La3InTe6 (space group #58) by r2SCAN+rVV10 => total magnetic moment 0.00 μB/formula unit
MgCo4P12O36 (space group #1) by r2SCAN (remark: the magnetic order is undecided) => total magnetic moment 14.00 μB/formula unit
CsReF6 (space group #166) by PBE => total magnetic moment 2.0 μB/formula unit
Li2ReCl6 (space group #12) by r2SCAN+rVV10 => total magnetic moment 0.00 μB/formula unit
rocksalt lead telluride (space group #225) by r2SCAN+rVV10 => total magnetic moment 0.00 μB/formula unit
RbPuCl6 (space group #163) by r2SCAN+U => total magnetic moment 0.00 μB/formula unit
TlCrS2 (space group #166) by r2SCAN (remark: the magnetic order is undecided) => total magnetic moment 3.0 μB/formula unit
Be7B3O7N3 (space group #25) by PBE => total magnetic moment 0.00 μB/formula unit
Rb2TlGaTe4 (space group I-42m) by r2SCAN => total magnetic moment 0.00 μB/formula unit
TlAlSe2 (space group #12) by HSE06+D3 => total magnetic moment 0.00 μB/formula unit
Co3Ru3Ge2Si (space group #189) by PBEsol+SOC (remark: another spin order may be lower) => total magnetic moment 5.60 μB/formula unit
Cr5S9 (space group #166) by r2SCAN (remark: the magnetic order is undecided) => total magnetic moment 9.17 μB/formula unit
V2WMoSe8 (space group #187) by LDA+U (remark: another spin order may be lower) => total magnetic moment 2.08 μB/formula unit
Mn3Ga2Si (space group #65) by OFR2 (remark: another spin order may be lower) => total magnetic moment 7.31 μB/formula unit
K4CuNiF8 (space group #123) by PBE+U (remark: another spin order may be lower) => total magnetic moment 3.00 μB/formula unit
YBiOS2 (space group #129) by vdW-DF3-opt2 => total magnetic moment 0.00 μB/formula unit
mercury pyroantimonate (Hg2Sb2O7) (space group #15) by r2SCAN => total magnetic moment 0.00 μB/formula unit
CaMnSe2 (space group #141) by PBE => total magnetic moment 0.00 μB/formula unit
KCu3O4 (space group P4/mmm) by r2SCAN => total magnetic moment 0.00 μB/formula unit
C54 titanium digermanide (space group #70) by r2SCAN => total magnetic moment 0.00 μB/formula unit
Mn2CoNi9 (space group #164) by PBEsol (remark: another spin order may be lower) => total magnetic moment 13.78 μB/formula unit
Eu2Ru5Ge9 (space group #139) by PBE+U => total magnetic moment 0.00 μB/formula unit
Ta3Ru2CuSn3 (space group #9) by r2SCAN => total magnetic moment 0.00 μB/formula unit
BeSnN2 (space group #122) by r2SCAN => total magnetic moment 0.00 μB/formula unit